DFT results

With HSE, we obtain for RbCrO2 [No. 194] a redshift of the HSE06 gap E_g upon FM alignment of the moments of 0.44 eV and a HSE06 band gap in the ferromagnetic state of 3.85 eV.
Calculations on RbCrF4 [No. 15] with HSE yield a redshift of the HSE06 gap E_g upon FM alignment of the moments of 0.62 eV and a HSE06 band gap in the ferromagnetic state of 4.40 eV.